With r2SCAN+rVV10, we obtain for Rb3Ce3NpS8 (space group R-3m) an energy above hull of 18 meV/atom, a cohesive energy of 5.07 eV/atom, a density of 4.18 g/cm³ and a formation energy with spin-orbit coupling of -2.053 eV/atom.